{"formula": "Sb2AlAs3", "sg": "P3m1, trigonal", "xc": "PBE+D3(BJ)", "remark": "doubtful: it relaxed to a cell whose proportions differ from the given one's by over 8%", "unit-cell volume [Å³]": 175.3, "number of formula units Z": 1}
{"formula": "GaAsO4", "sg": "I-4", "xc": "r2SCAN meta-GGA", "volume of the conventional unit cell [Å³]": 194.2, "number of atoms in the cell": 12}
{"formula": "MnAl5", "sg": "Amm2, orthorhombic", "xc": "PBE0+SOC", "unit-cell volume [Å³]": 167.4, "number of atoms in the cell": 12}
{"formula": "iron trigallide", "sg": "P4_2/mnm, tetragonal", "xc": "DFT (PBEsol)", "volume of the conventional unit cell [Å³]": 246.4, "number of atoms in the cell": 16}
{"formula": "hafnium monosilicide", "sg": "Cmcm, orthorhombic", "xc": "DFT-LDA", "cell volume V (Z = 4) [Å³]": 130.5, "volume per atom [Å³]": 16.31}
{"formula": "SrRhCuGe2", "sg": "I-4m2", "xc": "MACE-MPA-0 (machine-learned potential)", "volume of the unit cell [Å³]": 192.6, "number of atoms in the cell": 10}
{"formula": "CdZn2S2Se", "sg": "P3m1, trigonal", "xc": "DFT (PBEsol)", "unit-cell volume [Å³]": 131.9, "number of formula units Z": 1, "volume per atom [Å³]": 21.98}
{"formula": "MgZn2Te3", "sg": "P6_3mc, hexagonal", "xc": "r2SCAN meta-GGA", "volume of the unit cell [Å³]": 363.4, "number of atoms in the cell": 12, "volume per atom [Å³]": 30.28}
{"formula": "ScNbOS2", "sg": "R-3m, rhombohedral", "xc": "r2SCAN meta-GGA", "conventional cell volume (hexagonal axes, 30 atoms) [Å³]": 487.2, "volume per atom [Å³]": 16.24}
{"formula": "ScZn2", "sg": "P6/mmm, hexagonal", "xc": "SevenNet-0 (machine-learned potential)", "conventional cell volume (Z = 1) [Å³]": 52.74}
{"formula": "Au3Ag2Zn2", "sg": "C2/m", "xc": "r2SCAN meta-GGA", "unit cell volume (Z = 2) [Å³]": 230.8}
{"formula": "ordered PbTe0.75Se0.25", "sg": "P2/c, monoclinic", "xc": "r2SCAN+rVV10", "cell volume (16 atoms) [Å³]": 525.0}
{"formula": "CsAuZnSe2", "sg": "Cmme, orthorhombic", "xc": "BEEF-vdW", "cell volume (20 atoms) [Å³]": 628.7}
{"formula": "LiAg2", "sg": "P6/mmm, hexagonal", "xc": "DFT (PBEsol)", "volume of the conventional unit cell (3 atoms) [Å³]": 50.78}
{"formula": "Ti2Zn3Si", "sg": "P2/m", "xc": "r2SCAN meta-GGA", "unit cell volume (24 atoms) [Å³]": 346.8, "volume per atom [Å³]": 14.45}
{"formula": "TiNiCuAl", "sg": "F-43m", "xc": "r2SCAN meta-GGA", "cell volume (Z = 4) [Å³]": 206.3}